At the HSE06 level, Pb2MgWO6 (space group C2/m) shows a computed smallest valence-to-conduction band separation at the same k-point of 3.63 eV.
At the r2SCAN level, PdCuBe3Al (space group R3m) shows a density of 5.94 g/cm³, an energy above the lowest-energy combination of other phases of 1 meV/atom, an E_coh per atom of 4.23 eV per atom and a Fermi-level density of states of 0.15 per eV per atom.